Simulation summary

With r²SCAN, we obtain for RuMnTaGe (F-43m) a bulk over shear modulus of 2.14, a longitudinal sound speed of 5.82 km/s, a transverse sound speed of 3.12 km/s, a mean sound speed of 3.49 km/s, a Debye temperature of 433 K and a minimum lattice thermal conductivity of 1.2 W/(m K).